formula  space group  system  functional  remark  result
stannite-type Cu2CdGeTe4  -  Sb-on-Ge substitution  r²SCAN+rVV10 with HSE06 band edges  -  zero-phonon transition energy for hole capture by the q = 0 defect 0.48 eV; lattice relaxation energy for hole capture by the 0 charge state 0.10 eV; average phonon energy ⟨ħω⟩ for hole trapping at a defect of charge 0 15 meV; Huang–Rhys factor (lower bound) for hole capture in the 0 charge state 7.0; classical barrier ΔE_b for non-radiative hole capture in the 0 charge state 0.34 eV; peak emission energy E_em for hole capture at charge 0 (if radiative) 0.38 eV
BaAu2SnS4  C2221, orthorhombic  F-on-S substitution, 8c lattice site at (0.22, 0.32, 0.01) in reduced coordinates  r²SCAN+rVV10 with HSE06 band edges  further charges may be stable  zero-phonon line for electron capture in charge state +1 0.89 eV; Franck-Condon shift d_FC for capture of an electron by a center of charge +1 0.78 eV; average phonon energy for electron capture in charge state +1 14 meV; lower-bound Huang-Rhys factor for capture of an electron by the defect with charge +1 56.5; classical energy barrier to non-radiative electron capture by the defect in charge state +1 0.00 eV
LaBiO4  C2/c  O vacancy, site 8f at 0.16 0.29 0.66  r²SCAN with HSE06 band edges  further charges may be stable  zero-phonon transition energy for hole capture by the q = +1 defect 1.28 eV; lattice relaxation energy for hole capture by the +1 charge state 0.81 eV; average phonon energy ⟨ħω⟩ for hole trapping at a defect of charge +1 37 meV; Huang–Rhys factor (lower bound) for hole capture in the +1 charge state 21.9; classical barrier ΔE_b for non-radiative hole capture in the +1 charge state 0.07 eV
Mg2HfO4  C2/m  Cl on O's site, site 4i at 0.45 0 0.21  r²SCAN with HSE06 band edges  further charges may be stable  zero-phonon transition energy for hole capture by the q = 0 defect 4.69 eV; lattice relaxation energy for hole capture by the 0 charge state 1.41 eV; average phonon energy ⟨ħω⟩ for hole trapping at a defect of charge 0 60 meV; Huang–Rhys factor (lower bound) for hole capture in the 0 charge state 23.4; classical barrier ΔE_b for non-radiative hole capture in the 0 charge state 1.91 eV; peak emission energy E_em for hole capture at charge 0 (if radiative) 3.28 eV
Ba3Al2F12  Pnnm, orthorhombic  vacancy on the F sublattice, Wyckoff position 4g (0.04, 0.86, 0)  r²SCAN with HSE06 band edges  -  zero-phonon transition energy for hole capture by the q = 0 defect 7.13 eV; lattice relaxation energy for hole capture by the 0 charge state 1.37 eV; average phonon energy ⟨ħω⟩ for hole trapping at a defect of charge 0 32 meV; Huang–Rhys factor (lower bound) for hole capture in the 0 charge state 42.2; classical barrier ΔE_b for non-radiative hole capture in the 0 charge state 6.05 eV; peak emission energy E_em for hole capture at charge 0 (if radiative) 5.76 eV
zinc blende boron phosphide  -  P self-interstitial  r²SCAN with HSE06 band edges  -  zero-phonon transition energy for hole capture by the q = -1 defect 1.24 eV; PL band width W(300 K) for hole capture by the -1 state 0.36 eV
β-GeS2  P21/c  As on Ge's site, site 4e at 0.34 0.5 0.7  r²SCAN+rVV10 with HSE06 band edges  -  zero-phonon line for electron capture in charge state +1 1.85 eV; Franck-Condon shift d_FC for capture of an electron by a center of charge +1 0.83 eV; average phonon energy for electron capture in charge state +1 36 meV; lower-bound Huang-Rhys factor for capture of an electron by the defect with charge +1 23.1; classical energy barrier to non-radiative electron capture by the defect in charge state +1 0.31 eV; PL band maximum ħω_max for radiative capture of a CBM electron in charge state +1 1.02 eV
Mg2V2O7 (magnesium pyrovanadate)  P-1, triclinic  Mg self-interstitial  HSE06 hybrid DFT  -  zero-phonon transition energy for hole capture by the q = +1 defect 2.36 eV; lattice relaxation energy for hole capture by the +1 charge state 1.07 eV; peak emission energy E_em for hole capture at charge +1 (if radiative) 1.29 eV; PL band width W(300 K) for hole capture by the +1 state 0.73 eV
LiBeN  P21/c, monoclinic  C-on-N substitution  r²SCAN with HSE06 band edges  -  zero-phonon transition energy for hole capture by the q = -1 defect 2.07 eV; lattice relaxation energy for hole capture by the -1 charge state 0.66 eV; average phonon energy ⟨ħω⟩ for hole trapping at a defect of charge -1 91 meV; Huang–Rhys factor (lower bound) for hole capture in the -1 charge state 7.3; classical barrier ΔE_b for non-radiative hole capture in the -1 charge state 0.75 eV; peak emission energy E_em for hole capture at charge -1 (if radiative) 1.41 eV
Y3CuSiS7  P63, hexagonal  Cr-on-Cu substitution  r²SCAN with HSE06 band edges  further charges may be stable  zero-phonon transition energy for hole capture by the q = +1 defect 1.50 eV; lattice relaxation energy for hole capture by the +1 charge state 0.64 eV; average phonon energy ⟨ħω⟩ for hole trapping at a defect of charge +1 26 meV; Huang–Rhys factor (lower bound) for hole capture in the +1 charge state 24.7; classical barrier ΔE_b for non-radiative hole capture in the +1 charge state 0.29 eV; peak emission energy E_em for hole capture at charge +1 (if radiative) 0.86 eV
GeIrSe  P21, monoclinic  O-on-Se substitution, site 2a: 0.34 0.26 0.94  r²SCAN with HSE06 band edges  -  zero-phonon transition energy for hole capture by the q = -1 defect 1.18 eV; lattice relaxation energy for hole capture by the -1 charge state 0.29 eV; average phonon energy ⟨ħω⟩ for hole trapping at a defect of charge -1 22 meV; Huang–Rhys factor (lower bound) for hole capture in the -1 charge state 13.6; classical barrier ΔE_b for non-radiative hole capture in the -1 charge state 0.68 eV; peak emission energy E_em for hole capture at charge -1 (if radiative) 0.89 eV
CaIn2S4 (calcium indium sulfide)  Cccm, orthorhombic  Mg-on-In substitution  r²SCAN with HSE06 band edges  further charges may be stable  zero-phonon line for electron capture in charge state 0 2.49 eV; Franck-Condon shift d_FC for capture of an electron by a center of charge 0 0.81 eV; average phonon energy for electron capture in charge state 0 25 meV; lower-bound Huang-Rhys factor for capture of an electron by the defect with charge 0 32.4; classical energy barrier to non-radiative electron capture by the defect in charge state 0 0.87 eV; PL band maximum ħω_max for radiative capture of a CBM electron in charge state 0 1.68 eV
beta-lithium phosphate  -  Zn-on-Li substitution, on the 4b lattice site at 0.25, 0.33, 0.5  r²SCAN with HSE06 band edges  further charges may be stable  zero-phonon transition energy for hole capture by the q = -1 defect 6.04 eV; lattice relaxation energy for hole capture by the -1 charge state 1.61 eV; average phonon energy ⟨ħω⟩ for hole trapping at a defect of charge -1 62 meV; Huang–Rhys factor (lower bound) for hole capture in the -1 charge state 26.1; classical barrier ΔE_b for non-radiative hole capture in the -1 charge state 3.04 eV; peak emission energy E_em for hole capture at charge -1 (if radiative) 4.43 eV